DFT results

Task: estimate the r2SCAN+rVV10 result for HfSeS (P3m1).
Answer: one-dimensional rms displacement of Hf atoms at 298 K 0.094 Å, one-dimensional rms displacement of Se atoms at 298 K 0.091 Å and one-dimensional rms displacement of S atoms at 298 K 0.091 Å

Task: estimate the LAK result for Ag2CdGeS2Se2 (Fmm2) (on the lattice of Ag2CdSiS2Se2).
Answer: calculated Eg 0.95 eV